We ran DFT (r2SCAN) on NaRuO4 in I41/a and found that its energy above hull (E_hull) is 11 meV atom⁻¹, its cohesive energy is 4.29 eV atom⁻¹ and its crystal density is 3.88 g/cm3. We ran r2SCAN+U+rVV10 on MnIn5I7 in Cm and found that its energy above hull (E_hull) is 108 meV atom⁻¹, its crystal density is 4.62 g/cm3 and its formation energy E_f calculated with spin–orbit coupling (SOC) is -0.473 eV atom⁻¹. When La6Ti3S14 in P3 is calculated with DFT (r2SCAN), the energy above hull (E_hull) is 16 meV atom⁻¹, the cohesive energy is 5.61 eV atom⁻¹ and the crystal density is 4.31 g/cm3. When NiSc2SnO6 in R3 is calculated with r2SCAN+U, the energy above hull (E_hull) is 59 meV atom⁻¹, the crystal density is 5.27 g/cm3 and the formation energy E_f calculated with spin–orbit coupling (SOC) is -2.748 eV atom⁻¹.